First-principles data

Calculations on TlGeAsTe3 (space group P21/m) with r2SCAN+rVV10 yield an occupation n_6s per Tl atom of 1.9, a Tl 6s-band center vs. VBM (occupied states) of -5.51 eV, an occupation n_6p per Tl atom of 1.2, a Tl 6p-band center vs. VBM (occupied states) of -4.49 eV, an occupation n_4s per Ge atom of 1.7 and a Ge 4s-band center vs. VBM (occupied states) of -7.76 eV.
With r²SCAN, we obtain for NaLa2InS5 (space group Cmc21) an occupation n_5d per La atom of 1.7, an occupation n_4f per La atom of 0.2, a La 4f-band center vs. VBM (occupied states) of -1.35 eV, an occupation n_5s per In atom of 0.9, an In 5s-band center vs. VBM (occupied states) of -6.44 eV and an occupation n_5p per In atom of 1.6.
With r²SCAN, we obtain for Sc7Cl12 (space group R3) an occupation n_3d per Sc atom of 1.7, a Sc 3d-band center vs. VBM (occupied states) of -2.43 eV, an occupation n_3p per Cl atom of 5.5 and a Cl 3p-band center vs. VBM (occupied states) of -5.55 eV.
With r²SCAN, we obtain for ScHfNi2Ga4 (space group Amm2) an occupation n_4s per Ga atom of 1.1, a band center ε_4s − E_F of occupied Ga states of -7.22 eV, an occupation n_4p per Ga atom of 2.4 and a band center ε_4p − E_F of occupied Ga states of -3.60 eV.